Calculated properties

At the r²SCAN+rVV10 level, hexagonal ZnO (10-10)/orthorhombic AlGaN2 (010) [wurtzite (10-10)] shows a work of interfacial separation of 3.58 J m⁻², a minimum interfacial distance of 1.92 Å and an interface dipole potential of -0.0877 eV.

According to r2SCAN meta-GGA, La4Mg3Sn (space group R-3m) has a Drude plasma energy ħΩ_p of 2.26 eV, a root-mean-square Fermi velocity of 2.40 ×10⁵ m/s, a ρ_0 × λ of 25.5 ×10⁻¹⁶ Ω m², an ω_p,min of 1.98 eV, a maximum Drude plasma frequency of 2.39 eV and a resistivity × MFP along the best axis of 22.8 ×10⁻¹⁶ Ω m².

At the r2SCAN meta-GGA level, a (10-10)-oriented EuZnSi surface (space group P6_3/mmc) (terminated by a half layer of Eu over ZnSi) shows a directionally averaged tensile surface stress of -0.2 N/m.

At the r²SCAN+rVV10 level, Fm-3m ThO2(110) on C2/c ZrMo2O8(001) shows a work of interfacial separation of 1.20 J m⁻², a minimum interfacial distance of 1.88 Å and an interface dipole potential of -2.46 eV.

At the GGA-PBEsol level, BeAlSiO4(OH) (space group P21/c) shows an elastic stiffness constant C33 of 304 GPa, an elastic stiffness constant C44 of 99.7 GPa and an elastic stiffness constant C66 of 77.2 GPa.

According to r2SCAN meta-GGA, the (001) surface of KNaVMoO6 (space group P4/nmm) has a workfunction of 2.28 eV.

According to r²SCAN+SOC, CrAl2 (space group Pnma) (spins ferromagnetic) has a net magnetic moment μ of 0.62 μ_B/atom.

According to r²SCAN+U, Ba2FeNbO6 (space group P63/mmc) has a valence-band hole effective mass within the ab plane of 6.6 m₀ and a hole mass parallel to the c-axis of 35 m₀.

According to r²SCAN+rVV10 with HSE06 band edges, Mg(Cu) in Cu2HgSnTe2Se2 (space group C2) (optimal growth conditions for forming the defect) has a defect formation energy ΔH_D,q (q = +1, E_F = E_V) of 0.34 eV and a defect formation energy ΔH_D,q (q = 0, E_F = E_V) of 0.71 eV.

According to r2SCAN meta-GGA, Ta4MoS8 (space group P63/mmc) has a magnitude of the spin contribution to the molybdenum magnetic moment in the presence of SOC of 1.51 Bohr magnetons.

At the r2SCAN meta-GGA level, Ca3GaSi3 (space group Imm2) shows an ε′(633 nm) of 7.7 and an ε″(633 nm) of 6.8.

At the r2SCAN meta-GGA level, SrZn3O4 (space group Cm) shows a max. principal κ_L (300 K, BTE, r2SCAN) of 5.17 W/mK.

At the PET-MAD-S 1.6 (machine-learned potential) level, Ag3In5 (space group Pmmm) shows a Voigt–Reuss–Hill shear modulus of 6.59 GPa, a Young's modulus E in the Hill approximation of 18.97 GPa, a Hill-averaged Poisson ratio of 0.438, a speed of sound (longitudinal, polycrystalline) of 2.642 km/s, a transverse sound velocity v_t of the polycrystalline aggregate of 0.875 km/s and a Debye temperature Θ_D from the average sound velocity of 106.4 K.

At the r2SCAN meta-GGA level, Ca2AgGe (space group Fm-3m) shows an interband imaginary permittivity ε″ at 0.5 eV of 2.4, an interband imaginary permittivity ε″ at 0.75 eV of 20, an interband imaginary permittivity ε″ at 1 eV of 24, an interband imaginary permittivity ε″ at 1.25 eV of 11, an interband imaginary permittivity ε″ at 1.5 eV of 16 and an interband imaginary permittivity ε″ at 2 eV of 20.

According to r²SCAN+rVV10 with HSE06 band edges, the rhombohedral MoS2 (0001)/trigonal Si3N4 (10-10) heterojunction has a valence band offset of MoS2 with respect to Si3N4 of 0.02 eV and a conduction band offset of MoS2 with respect to Si3N4 of -4.72 eV.

At the r²SCAN+U level, Li6Cu9(PO4)8 (space group P-1) shows a G-modulus of 40 GPa and a modulus of elasticity in tension of 101 GPa.

At the r2SCAN meta-GGA level, Cr3NiB2 (space group Fmm2) shows a K_0 of 240 GPa.

According to r2SCAN meta-GGA, Cu3In3O8 (space group P2_1/c) (T = 600 K) has a phonon frequency below which 50% of the heat is carried of 57 cm-1 and a phonon frequency below which 90% of the heat is carried of 149 cm-1.

At the r²SCAN+U level, CoSbF5 (space group C2/c) shows an average on-site plus induced spin moment μ_s per Co of 3 Bohr magnetons.

At the r2SCAN meta-GGA level, UFe2Si2 (space group I4/mmm) shows a μ_0M of 0.32 T and a spin polarization of the density of states at the Fermi level of -21 %.

According to r2SCAN meta-GGA, Na2MgPuS4 (space group P2/m) has a Pu 6d orbital occupancy per atom of 2.4, a Pu 5f orbital occupancy per atom of 5.1, a VBM-referenced center of mass of the occupied Pu 5f partial DOS of -1.15 eV, a S 3p orbital occupancy per atom of 4.9 and a VBM-referenced center of mass of the occupied S 3p partial DOS of -1.83 eV.

At the r²SCAN+U level, Pu2Cl3F2 (space group C2/m) shows a F-site V_zz of -3.14 ×10²¹ V/m² and an EFG asymmetry parameter η at the F site of 0.34.

At the r2SCAN meta-GGA level, TaCoNi4 (space group F-43m) shows an interband imaginary permittivity ε″ at 3 eV of 20 and an interband imaginary permittivity ε″ at 5 eV of 9.5.

At the r2SCAN meta-GGA level, Cs3SbCl2F6 (space group C2/m) shows a calculated minimum vertical gap between the valence and conduction bands of 3.49 eV and a calculated band gap in the presence of spin-orbit coupling of 3.46 eV.

At the r2SCAN meta-GGA level, Ba2Ag2SeSF2 (space group P4mm) shows a bulk/shear modulus ratio of 2.17, a longitudinal wave velocity of 3.83 km/s, a sound velocity v_T (shear mode) of 2.05 km/s, an average speed of sound of 2.29 km/s, a θ_Debye of 244 K and a lower limit of lattice thermal conductivity of 0.57 W/mK.

According to r2SCAN meta-GGA, Au2SnAs (space group R-3m) has a minimum Au–As interatomic distance of 2.69 Å and a minimum Au–Sn interatomic distance of 2.84 Å.

At the r²SCAN+rVV10 level, RbAcTe4 (space group P4/nbm) shows a Bader volume averaged over Rb sites of 29.9 Å^3, a Bader volume averaged over Ac sites of 26.5 Å^3 and a Bader volume averaged over Te sites of 44.2 Å^3.

According to r2SCAN meta-GGA, Y2RhIrAl (space group Imm2) has a G-modulus of 39.0 GPa, a modulus of elasticity in tension of 106 GPa, a Poisson's ratio ν of 0.35, a crystal density of 8.25 g/cc, a K of 120 GPa and a universal anisotropy of 1.4.

At the r²SCAN with HSE06 band edges level, Ba vacancy in Ba5Pt2O9 (space group P321) (site 1a at 0 0 0) (remark: further charges may be stable) shows a zero-phonon line for electron capture in charge state -1 of 2.71 eV, a reorganization energy for electron capture by the q = -1 defect of 0.60 eV, a mean phonon energy E_ph for capture of an electron by the -1 charge state of 61 meV, a Huang–Rhys factor (lower bound) for electron capture in the -1 charge state of 9.8, a classical barrier for electron capture by multiphonon emission at a center of charge -1 of 1.86 eV and a photoluminescence peak energy for radiative recombination of a conduction-band electron with the defect in charge state -1 of 2.11 eV.

According to r2SCAN meta-GGA, Y2Pd3Ag2 (space group C2/m) has a K_0 of 102 GPa.

At the r2SCAN meta-GGA level, Ti4BN2 (space group Cmcm) shows a stiffness coefficient c44 of 146 GPa, a stiffness coefficient c55 of 151 GPa and a stiffness coefficient c66 of 185 GPa.

According to GGA-PBEsol, Y2ScZn3 (space group P4/mmm) (remark: without LO-TO splitting) has a maximum zone-center phonon frequency (no LO-TO splitting) of 194 cm-1.